Q: What does r2SCAN give for Zr6N [P-31m]?
A: The unit-cell volume (7 atoms) is 145.0 Å³.

Task: estimate the r2SCAN result for rhombohedral ordered In0.5Al0.5F3 [R-3].
Answer: volume of the conventional unit cell (hexagonal axes, 24 atoms) 299.3 Å³

Task: estimate the r²SCAN+rVV10 result for monoclinic C12H11ClN2O8 [C2/c].
Answer: volume of the unit cell 1340 Å³ and number of atoms in the cell 136

Task: estimate the PBEsol result for CaCN2 [R-3m].
Answer: volume of the unit cell (hexagonal axes) 171.2 Å³, number of formula units Z 3 and volume per atom 14.26 Å³

Q: What does PBEsol give for monoclinic Pb4Cd2TeSSe4 [C2] (remark: doubtful: it relaxed to a cell whose proportions differ from the given one's by over 8%)?
A: The volume of the conventional unit cell is 643.5 Å³, the number of formula units Z is 2 and the volume per atom is 26.81 Å³.

Task: estimate the LDA result for Ba2MgWSe6 [Fm-3m].
Answer: unit cell volume 1009 Å³ and number of formula units Z 4

Task: estimate the r²SCAN+rVV10 result for tetragonal RaB2S4 [P4/n].
Answer: cell volume 299.2 Å³ and number of formula units Z 2

Q: What does r2SCAN give for monoclinic Li7Pd5 [C2/m]?
A: The cell volume V (24 atoms) is 336.2 Å³ and the volume per atom is 14.01 Å³.

Task: estimate the PBEsol result for Mn3IrN [Pm-3m] (remark: doubtful).
Answer: conventional cell volume (Z = 1) 51.28 Å³

Task: estimate the HSE06 result for Cr4Pd [Fmmm].
Answer: volume of the unit cell 239.5 Å³ and number of atoms in the cell 20

Task: estimate the GFN1-xTB (tight binding) result for rhombohedral ordered In0.25Ga0.75P0.25As0.75 [R3m].
Answer: cell volume V (hexagonal axes) 574.0 Å³, number of atoms in the cell 24 and volume per atom 23.92 Å³

Task: estimate the PBEsol result for orthorhombic HfNiGe [Pnma].
Answer: conventional cell volume (Z = 4) 178.4 Å³